DFT results

Calculations on alpha-beryllium nitride with r2SCAN+rVV10 yield an E_surf of the energetically most favourable (001) termination of 3.437 J m-2.